Simulation summary

r²SCAN run on Bi2ILaO4 [P4/mmm] finished: ρ_calc = 7.89 g cm⁻³, formation energy with respect to competing phases = -65 meV per atom
r²SCAN+rVV10 run on HgI6Pt2 [P-1] finished: ρ_calc = 7.16 g cm⁻³, formation energy with respect to competing phases = 34 meV per atom, cohesive energy = 2.60 eV per atom
r²SCAN run on As2BaNi3 [P6/mmm] finished: ρ_calc = 7.51 g cm⁻³, formation energy with respect to competing phases = 271 meV per atom, cohesive energy = 3.99 eV per atom, total density of states (TDOS) at E_F = 0.81 per eV per atom
vdW-DF-cx run on CuTaO3 [R-3c] finished: ρ_calc = 8.82 g cm⁻³, formation energy with respect to competing phases = 70 meV per atom